DFT results

Compound  Symmetry  Theory  R2SCAN gap without the coupling [eV]
Tl3PbI5  P212121  r²SCAN  2.84
monoclinic ZnTiNb2O8  P2  r²SCAN  2.97
monoclinic NH4LuP2O7  P2_1/c  r²SCAN  5.79
rhombohedral SrLaSbTe  R3m  r²SCAN  0.78
monoclinic C5H3AgO3  P2_1/c  r²SCAN  2.72
monoclinic Ba4Au2AsP  P2/m  r²SCAN  0.77
YCuW2O8  P-1  r²SCAN  1.33
C14H12CdN8S2  C2/c  r²SCAN  3.78